DFT results

Calculations on Mo2SiAs in P-6m2 with GGA-PBEsol yield a unit cell volume of 60.60 Å³ and a number of atoms in the cell of 4.
With DFT-LDA, we obtain for Na2BiSbO4 in C2 a volume of the unit cell of 231.6 Å³ and a number of atoms in the cell of 16.
Calculations on TaNb2Te in P4/nmm with r2SCAN+rVV10 yield a unit cell volume (8 atoms) of 165.8 Å³ and a volume per atom of 20.72 Å³.
With r²SCAN, we obtain for intermetallic YZn3 in Pnma, orthorhombic a conventional cell volume of 288.5 Å³, a number of formula units Z of 4 and a volume per atom of 18.03 Å³.